First-principles data

tetragonal Fe2P2Rb (I4/mmm), interstitial Mg atom (Mg_i)
functional: r2SCAN
relaxation volume Ω_rel of an interstitial magnesium atom: 20.1 Å³
Δμ_tot of the cell upon incorporation of a single Mg atom: 0.97 Bohr magnetons